compound & space group & method & result \\
\hline
PtNb2Se4S2 & C2/m & r²SCAN+rVV10 & states at the Fermi level per eV per atom of its element (Pt 5d) 0.16; states at the Fermi level per eV per atom of its element (Nb 4d) 0.33; states at the Fermi level per eV per atom of its element (Se 4p) 0.095; states at the Fermi level per eV per atom of its element (S 3p) 0.074 \\
Y6Ge2C & P21/c & r2SCAN & states at the Fermi level per eV per atom of its element (Y 4d) 0.74; states at the Fermi level per eV per atom of its element (Ge 4s) 0.013; states at the Fermi level per eV per atom of its element (Ge 4p) 0.11; states at the Fermi level per eV per atom of its element (C 2p) 0.088 \\
Zr7Hf2 & P-62m & r2SCAN & states at the Fermi level per eV per atom of its element (Hf 5d) 0.53; states at the Fermi level per eV per atom of its element (Zr 4d) 1.07 \\
SnCaSb & P4/nmm & r²SCAN+rVV10 & states at the Fermi level per eV per atom of its element (Ca 3d) 0.11; states at the Fermi level per eV per atom of its element (Sn 5s) 0.047; states at the Fermi level per eV per atom of its element (Sn 5p) 0.31; states at the Fermi level per eV per atom of its element (Sb 5s) 0.003; states at the Fermi level per eV per atom of its element (Sb 5p) 0.32 \\
Co2Nb3Si & Fd-3m & r2SCAN & states at the Fermi level per eV per atom of its element (Nb 4d) 0.90; states at the Fermi level per eV per atom of its element (Co 3d) 0.74; states at the Fermi level per eV per atom of its element (Si 3p) 0.12 \\
Sc6CoAl2 & P-62m & r2SCAN & states at the Fermi level per eV per atom of its element (Sc 3d) 0.61; states at the Fermi level per eV per atom of its element (Co 3d) 0.18; states at the Fermi level per eV per atom of its element (Al 3p) 0.25 \\
Al2CuPtLa & P4/nmm & r2SCAN & states at the Fermi level per eV per atom of its element (La 5d) 1.15; states at the Fermi level per eV per atom of its element (La 4f) 0.11; states at the Fermi level per eV per atom of its element (Pt 5d) 0.30; states at the Fermi level per eV per atom of its element (Cu 3d) 0.14; states at the Fermi level per eV per atom of its element (Al 3p) 0.74 \\
In2BiTeO8 & Cmmm & r2SCAN & states at the Fermi level per eV per atom of its element (Bi 6s) 0.32; states at the Fermi level per eV per atom of its element (Bi 6p) 0.011; states at the Fermi level per eV per atom of its element (In 5s) 0.007; states at the Fermi level per eV per atom of its element (In 5p) 0.013; states at the Fermi level per eV per atom of its element (Te 5s) 0.009; states at the Fermi level per eV per atom of its element (Te 5p) 0.001 \\
BiRh3Mg3 & R-3m & r2SCAN & states at the Fermi level per eV per atom of its element (Rh 4d) 0.65; states at the Fermi level per eV per atom of its element (Bi 6s) 0.098; states at the Fermi level per eV per atom of its element (Bi 6p) 0.34 \\
Ir3Ni2Ca & P6/mmm & r2SCAN & states at the Fermi level per eV per atom of its element (Ca 3d) 0.11; states at the Fermi level per eV per atom of its element (Ni 3d) 0.80; states at the Fermi level per eV per atom of its element (Ir 5d) 1.06 \\
Sc3La13 & Amm2 & r2SCAN & states at the Fermi level per eV per atom of its element (La 5d) 1.06; states at the Fermi level per eV per atom of its element (La 4f) 0.13; states at the Fermi level per eV per atom of its element (Sc 3d) 1.28 \\
PdMo3Ti4 & Pmmm & r2SCAN & states at the Fermi level per eV per atom of its element (Ti 3d) 0.91; states at the Fermi level per eV per atom of its element (Mo 4d) 1.05; states at the Fermi level per eV per atom of its element (Pd 4d) 0.18 \\
Cr2RhN & P-6m2 & r2SCAN & states at the Fermi level per eV per atom of its element (Cr 3d) 0.70; states at the Fermi level per eV per atom of its element (Rh 4d) 0.74; states at the Fermi level per eV per atom of its element (N 2p) 0.26 \\
PdBa3Na2 & Cmmm & r2SCAN & states at the Fermi level per eV per atom of its element (Ba 5d) 0.76; states at the Fermi level per eV per atom of its element (Pd 4d) 0.042 \\
AlPd6Ge & P4/mmm & r2SCAN & states at the Fermi level per eV per atom of its element (Pd 4d) 0.70; states at the Fermi level per eV per atom of its element (Al 3p) 0.16; states at the Fermi level per eV per atom of its element (Ge 4s) 0.059; states at the Fermi level per eV per atom of its element (Ge 4p) 0.32 \\
Rh3CoY4 & P4/mmm & r2SCAN & states at the Fermi level per eV per atom of its element (Y 4d) 0.30; states at the Fermi level per eV per atom of its element (Co 3d) 0.17; states at the Fermi level per eV per atom of its element (Rh 4d) 0.29 \\
Ag2Sc3La & P4/mmm & r2SCAN & states at the Fermi level per eV per atom of its element (La 5d) 0.82; states at the Fermi level per eV per atom of its element (La 4f) 0.10; states at the Fermi level per eV per atom of its element (Sc 3d) 0.81; states at the Fermi level per eV per atom of its element (Ag 4d) 0.053 \\
Mn2O3F & C2 & r²SCAN+U & states at the Fermi level per eV per atom of its element (Mn 3d) 0.13; states at the Fermi level per eV per atom of its element (O 2p) 0.053; states at the Fermi level per eV per atom of its element (F 2p) 0.040 \\
Ga2Mg2CaBa & P-3m1 & r2SCAN & states at the Fermi level per eV per atom of its element (Ba 5d) 0.72; states at the Fermi level per eV per atom of its element (Ca 3d) 0.40; states at the Fermi level per eV per atom of its element (Ga 4s) 0.019; states at the Fermi level per eV per atom of its element (Ga 4p) 0.83 \\
YNbB4 & Immm & r2SCAN & states at the Fermi level per eV per atom of its element (Y 4d) 0.14; states at the Fermi level per eV per atom of its element (Nb 4d) 0.46; states at the Fermi level per eV per atom of its element (B 2p) 0.049 \\
RhNi2La4 & Fdd2 & r2SCAN & states at the Fermi level per eV per atom of its element (La 5d) 1.05; states at the Fermi level per eV per atom of its element (La 4f) 0.12; states at the Fermi level per eV per atom of its element (Ni 3d) 0.29; states at the Fermi level per eV per atom of its element (Rh 4d) 0.27 \\
Zn2Mg3Ba4 & C2/m & r2SCAN & states at the Fermi level per eV per atom of its element (Ba 5d) 0.91; states at the Fermi level per eV per atom of its element (Zn 3d) 0.004 \\
TaVMoRu & P4mm & r2SCAN & states at the Fermi level per eV per atom of its element (Ta 5d) 0.21; states at the Fermi level per eV per atom of its element (V 3d) 0.44; states at the Fermi level per eV per atom of its element (Mo 4d) 0.21; states at the Fermi level per eV per atom of its element (Ru 4d) 0.24 \\
GaRhTi6 & Amm2 & r2SCAN & states at the Fermi level per eV per atom of its element (Ti 3d) 0.73; states at the Fermi level per eV per atom of its element (Rh 4d) 0.32; states at the Fermi level per eV per atom of its element (Ga 4s) 0.024; states at the Fermi level per eV per atom of its element (Ga 4p) 0.22 \\
MgScLa3 & C2/m & r2SCAN & states at the Fermi level per eV per atom of its element (La 5d) 0.99; states at the Fermi level per eV per atom of its element (La 4f) 0.11; states at the Fermi level per eV per atom of its element (Sc 3d) 0.96 \\
La3Zn4Sn2 & C2/m & r2SCAN & states at the Fermi level per eV per atom of its element (La 5d) 0.86; states at the Fermi level per eV per atom of its element (La 4f) 0.070; states at the Fermi level per eV per atom of its element (Zn 3d) 0.007; states at the Fermi level per eV per atom of its element (Sn 5s) 0.007; states at the Fermi level per eV per atom of its element (Sn 5p) 0.13 \\
Co4Fe2Ge2C & I4/mmm & r2SCAN & states at the Fermi level per eV per atom of its element (Fe 3d) 0.30; states at the Fermi level per eV per atom of its element (Co 3d) 0.28; states at the Fermi level per eV per atom of its element (Ge 4s) 0.027; states at the Fermi level per eV per atom of its element (Ge 4p) 0.085; states at the Fermi level per eV per atom of its element (C 2p) 0.035 \\
Ca3PdAg3 & C2/m & r2SCAN & states at the Fermi level per eV per atom of its element (Ca 3d) 0.37; states at the Fermi level per eV per atom of its element (Pd 4d) 0.12; states at the Fermi level per eV per atom of its element (Ag 4d) 0.025 \\
GaY3Si3 & Imm2 & r2SCAN & states at the Fermi level per eV per atom of its element (Y 4d) 0.57; states at the Fermi level per eV per atom of its element (Ga 4s) 0.021; states at the Fermi level per eV per atom of its element (Ga 4p) 0.19; states at the Fermi level per eV per atom of its element (Si 3p) 0.13 \\
Bi2Au6Ca & P3m1 & r2SCAN & states at the Fermi level per eV per atom of its element (Ca 3d) 0.19; states at the Fermi level per eV per atom of its element (Au 5d) 0.058; states at the Fermi level per eV per atom of its element (Bi 6s) 0.034; states at the Fermi level per eV per atom of its element (Bi 6p) 0.52 \\
LaNi4ZnGa2 & R-3m & r2SCAN & states at the Fermi level per eV per atom of its element (La 5d) 0.65; states at the Fermi level per eV per atom of its element (La 4f) 0.080; states at the Fermi level per eV per atom of its element (Ni 3d) 0.47; states at the Fermi level per eV per atom of its element (Zn 3d) 0.012; states at the Fermi level per eV per atom of its element (Ga 4s) 0.053; states at the Fermi level per eV per atom of its element (Ga 4p) 0.37 \\
YCuGa2 & Cmmm & r2SCAN & states at the Fermi level per eV per atom of its element (Y 4d) 0.78; states at the Fermi level per eV per atom of its element (Cu 3d) 0.15; states at the Fermi level per eV per atom of its element (Ga 4s) 0.028; states at the Fermi level per eV per atom of its element (Ga 4p) 0.36 \\